| formula | space group | method | cell volume [Å³] | number of formula units Z | volume per atom [Å³] |
|---|---|---|---|---|---|
| Ag4GeSe2S2 | P-421m, #113 | DFT-LDA | 372.5 | 2 | 20.69 |